{"compound": "Ta2MoS2Se4", "space_group": "P3m1, #156", "method": "vdW-DF2", "unit-cell volume [Å³]": 214.9, "number of formula units Z": 1}
{"compound": "RuPtPdNi", "space_group": "Pmmm, #47", "method": "PBEsol", "cell volume (4 atoms) [Å³]": 53.52}
{"compound": "Ba2HgBiSb", "space_group": "P2_1/m, #11", "method": "r²SCAN", "unit cell volume [Å³]": 394.2, "number of atoms in the cell": 10}
{"compound": "KCuCl3", "space_group": "Cmcm, #63", "method": "r2SCAN+rVV10", "cell volume V (Z = 4) [Å³]": 545.0}
{"compound": "YPd4Cu2Al", "space_group": "R-3m, #166", "method": "r²SCAN", "unit-cell volume (hexagonal axes) [Å³]": 369.2, "number of atoms in the cell": 24}
{"compound": "Mg2GeSiN4", "space_group": "I-4, #82", "method": "r²SCAN", "conventional cell volume [Å³]": 178.0, "number of formula units Z": 2, "volume per atom [Å³]": 11.12}
{"compound": "Sc3InN4", "space_group": "Pm-3m, #221", "method": "LAK", "unit-cell volume [Å³]": 96.18, "number of formula units Z": 1, "volume per atom [Å³]": 12.02}
{"compound": "malayaite (CaSnSiO5)", "method": "r2SCAN+rVV10", "cell volume V (32 atoms) [Å³]": 387.8}
{"compound": "Ga4NAsSb2", "space_group": "P3m1, #156", "method": "PET-OMat-S (machine-learned potential)", "unit-cell volume (Z = 1) [Å³]": 190.0}
{"compound": "CsPbF3", "space_group": "R3m, #160", "method": "r2SCAN+rVV10", "volume of the unit cell (hexagonal axes) [Å³]": 327.4, "number of formula units Z": 3}
{"compound": "Hf2SiO", "space_group": "P63/mmc", "method": "SG4", "unit-cell volume (8 atoms) [Å³]": 113.7, "volume per atom [Å³]": 14.21}
{"compound": "CaCoC", "space_group": "P4_2/mmc, #131", "method": "r²SCAN", "unit-cell volume (Z = 2) [Å³]": 97.80, "volume per atom [Å³]": 16.30}